formula	space group	case	functional	result
Y₂AuSi₂	P4/mbm	-	DFT (r2SCAN)	bare Drude plasma energy 3.49 eV; unscreened plasma energy (minimum over polarisation directions) 3.25 eV; lowest plasmon energy ħω_pl 14.91 eV; opaque-surface solar absorptance α_sol 50 %; visible light transmittance of a 10 nm film 23 %; width of the photon-energy range with hyperbolic dispersion 0.00 eV
La₃MnFeS₇	P6₃	at 300 K	DFT (r2SCAN)	lattice thermal conductivity along the a axis within a single 100 nm grain 1.0 W/(m·K); single-grain lattice thermal conductivity κl (b axis, 100 nm grain) 1.0 W/(m·K); c-axis lattice thermal conductivity of a single 100 nm grain 1.5 W/(m·K)
Al₂SiTe	I4̄2d	-	Boltzmann equation in r2SCAN	off-diagonal share of the lattice thermal conductivity at room temperature from r2SCAN Boltzmann transport 0.67 %; max/min LTC anisotropy at room temperature (DFT-r2SCAN + BTE) 1.09; worst-direction phonon thermal conductivity kph at room temperature (Boltzmann transport, r2SCAN) 14.81 W/(m·K); r2SCAN BTE mode-averaged phonon linewidth normalized by frequency at room temperature 0.67 %; κl,avg (300 K, phonon BTE, r2SCAN) 15.74 W/(m·K)
Ca₂Mg₃Ga₄	Cmce	-	DFT (r2SCAN)	bare Drude plasma energy 3.63 eV; unscreened plasma energy (minimum over polarisation directions) 2.65 eV; lowest plasmon energy ħω_pl 12.37 eV; −ε1/ε2 at 633 nm 0.56; opaque-surface solar absorptance α_sol 31 %; visible light transmittance of a 10 nm film 21 %
Ti₂RhPdAl₂	P6̄m2	-	DFT (r2SCAN)	average Ti Bader charge 1.14 e; average Rh Bader charge -2.75 e; average Pd Bader charge -2.24 e; average Al Bader charge 1.35 e
Cu₂NiSiS₄	Fmm2	at 600 K	DFT (r2SCAN)	lattice contribution to the thermal conductivity parallel to a 3.5 W/(m·K); lattice contribution to the b-axis thermal conductivity 3.2 W/(m·K); κL along c 3.2 W/(m·K)
A15 Mo3Ga	Pm-3n	-	DFT (PBEsol)	electronic density of states near the Fermi level (within about 0.2 eV) 0.443 states/eV per atom; shear modulus (VRH average) 127.8 GPa; VRH Young's modulus 327.6 GPa; elastic stiffness c11 463.7 GPa; elastic stiffness c12 143.2 GPa; elastic stiffness c44 109.8 GPa
Be3ZnS2Se2	Cmm2	-	DD-r2SCANH	theoretical largest gap near EF 3.945 eV; theoretical electronic gap between occupied and empty levels 3.945 eV